Computed values

compound; space group; theory; remark; result; experiment
LuMoO₄ (lutetium molybdenum oxide); #15; r2SCAN+rVV10; -; "calculated density 7.94 g/cc; energy relative to competing phases 9 meV atom⁻¹; cohesive energy of the solid 6.58 eV/atom"; -
Cr4B; Cmcm; r²SCAN; -; "calculated density 6.48 g/cc; energy relative to competing phases 159 meV atom⁻¹; cohesive energy of the solid 4.04 eV/atom; N(EF) 0.27 per eV per atom"; Cr4B (Fddd): density 6.279 g/cm³ (X-ray density)
amorphous germanium-antimony-tellurium-sulfur (24 at.% Ge, 8 at.% Sb, 18 at.% Te and 50 at.% S); -; r2SCAN+rVV10; a learned potential made the glass; mass density (ρ) 3.75 g/cc; -
Ba-Sr-Ni compound BaSrNi; #12; r2SCAN+rVV10; -; calculated density 3.94 g/cc; -
As2 La5 P2 Sb1; #12; PBEsol; -; "calculated density 5.947 g/cc; average distance from each atom to its closest neighbor 3.016 Å; unit cell dimension a 14.34 Å; unit cell dimension b 4.322 Å; c 10.66 Å; lattice angle β of the conventional cell 119.6 deg"; -
orthorhombic La₂TiO₅; -; r²SCAN; -; "calculated density 5.44 g/cc; energy relative to competing phases -24 meV atom⁻¹; cohesive energy of the solid 7.02 eV/atom"; density 5500 kg/m³
Mg-Ir-Zn compound Mg₈IrZn₂; #44; r²SCAN; -; calculated density 4.05 g/cc; -
Cu₅AlO₄ (copper aluminum oxide); #5; r²SCAN; -; "calculated density 5.18 g/cc; energy relative to competing phases 186 meV atom⁻¹; cohesive energy of the solid 4.48 eV/atom"; -
TiPt5Al; P4/mmm; r²SCAN; -; "calculated density 16.02 g/cc; energy relative to competing phases 20 meV atom⁻¹; cohesive energy of the solid 6.13 eV/atom; N(EF) 0.33 per eV per atom"; -
HfTc₃O₈ (hafnium technetium oxide); #8; r²SCAN; -; "calculated density 7.30 g/cc; cohesive energy of the solid 6.09 eV/atom"; -
Ge2Te3; C2/c; r²SCAN; -; "calculated density 4.84 g/cc; energy relative to competing phases 4 meV atom⁻¹; cohesive energy of the solid 2.97 eV/atom"; -
a-Si₂₉.₁P₃.₆O₆₇.₃; -; r2SCAN+rVV10; a learned potential made the glass; mass density (ρ) 2.31 g/cc; -